Simulation summary

compound & space group & case & theory & remark & surface χ (semilocal DFT) [eV] & surface IE (semilocal DFT) [eV] \\
\hline
Ga$_{2}$MgSiN$_{4}$ & No. 121 & (110) slab & r²SCAN & from the mean of two faces 0.9 eV apart & 2.77 & 6.08 \\
Cd$_{4}$HgS$_{5}$ & No. 160 & (11$\bar{2}$0) slab & r2SCAN+rVV10 & - & 4.99 & 5.95 \\